Simulation summary

Within r2SCAN with HSE06 band edges, N incorporated on the O sublattice in Zn2SnO4 (Cmmm) (at (0.25, 0, 0), Wyckoff 4g, synthesis conditions most conducive to this defect) (remark: further charges may be stable) is found to have a formation energy with Fermi level in mid gap of 2.88 eV. Sc6CN2 (C2/m) was studied in r2SCAN, where its product of λ and the phonons' mean square energy in r2SCAN, with any correction for spin-orbit coupling equals 372 meV² and its logarithmic mean energy of the phonons that couple in r2SCAN, with any correction for spin-orbit coupling equals 33.3 meV. Cd2HgSeTe2 (Cm) (+2.25% [001]/[010] shear strain) was studied in HSE06, where its lowest optical phonon at the zone centre (negative if imaginary) equals 30.02 cm⁻¹. Within r2SCAN+rVV10, CaCd2As2(10-11)/KDyS2(10-14) is found to have a work of separation of 0.71 J/m², a shortest distance across of 2.59 Å and an interface dipole of 0.63 eV. ScAgHfS4 (Imma) was studied in r2SCAN, where its hole mass (harmonic mean over directions) equals 0.407 m_e. Conduction electrons in Y2ScIn3Te6 (C2/m) was studied in HSE06 + SOC, where its highest power factor over relaxation time (300 K) equals 21 ×10¹⁰ W/(m K² s), its highest power factor over relaxation time (600 K) equals 37 ×10¹⁰ W/(m K² s) and its highest power factor over relaxation time (900 K) equals 48 ×10¹⁰ W/(m K² s). WAl2 (P6_422) (6 GPa) was studied in EAM (force field), where its volume equals 15.8 Å³ per atom. Within r2SCAN, Ca3Au2Al4 (C2/m) is found to have a plasma frequency of 3.71 eV, a rms Fermi velocity of 4.98 ×10⁵ m/s, a resistivity times mean free path of 19.4 ×10⁻¹⁶ Ω m², a lowest plasma frequency of 2.89 eV, a highest plasma frequency of 4.67 eV and a resistivity times mean free path along best axis of 12.9 ×10⁻¹⁶ Ω m². Within HSE06, Ac3Zn2CoO9 (P-3m1) is found to have a theoretical band gap of 0.00 eV. Within r2SCAN, ScMg2 (I4/mmm) is found to have an electrons per atom (filled shells, Sc 3d) of 2.1 and a band centre from the Fermi level (filled shells, Sc 3d) of -0.98 eV. Within r2SCAN+rVV10, Y6SnAs2Se3 (C2/m) is found to have a formation energy of -1.82 eV per atom. Zr3GeO (Cmcm) was studied in r2SCAN, where its mean Bader charge (Zr) equals 1.15 e, its mean Bader charge (Ge) equals -1.95 e and its mean Bader charge (O) equals -1.49 e. Cs2PbCrCl6 (I4/m) was studied in r2SCAN+U+rVV10 shifted to the HSE06 gap, where its theoretical onset above band gap equals 0.13 eV, its onset of direct absorption at 10 per μm equals 4.57 eV, its direct absorption at 589 nm equals 0.00 per μm and its efficiency of an ideal solar cell 0.5 μm thick by direct absorption equals 3.4 %. Electrons in HfGe2O6 (C2/c) was studied in r2SCAN + SOC, where its Seebeck coefficient at 300 K (doping 1e+18 per cm³) equals -420 μV/K, its Seebeck coefficient at 300 K (doping 1e+19 per cm³) equals -228 μV/K, its Seebeck coefficient at 300 K (doping 1e+20 per cm³) equals -78 μV/K and its Seebeck coefficient at 300 K (doping 1e+21 per cm³) equals -27 μV/K. Within r2SCAN, LaCuZnP2 (P3m1) is found to have a rms displacement along one axis at 298 K (La) of 0.076 Å, a rms displacement along one axis at 298 K (Cu) of 0.110 Å, a rms displacement along one axis at 298 K (Zn) of 0.098 Å and a rms displacement along one axis at 298 K (P) of 0.081 Å. The (001) surface of KCu2Se2 (I4/mmm) was studied in r2SCAN+rVV10, where its surface energy equals 0.44 J/m².